Calculated properties

[the study of adsorption in HSE06 (starting from r2SCAN+rVV10's structures)] BiRhSe(100) surface (space group No. 198) (remark: at this coverage): adsorption energy of H by HSE06 = -0.12 eV